Simulation summary

At the r2SCAN+rVV10 level, Au2SiS3 (space group #36) shows an average electron effective mass of 0.47 m_e.
At the LDA level, Pd2CaSrO6 (space group #38) shows an enthalpy of formation of -1.88 eV per atom.
According to r2SCAN+rVV10, C12H28Cd3N30O2 (space group #5) has an effective hole mass along a direction tilted 4° from the c axis of 11 m_e.
According to LDA, Ag2GaBiGeO6 (space group C2) (remark: doubtful: it includes the strain energy of another functional's geometry) has an enthalpy of formation of -1.29 eV per atom.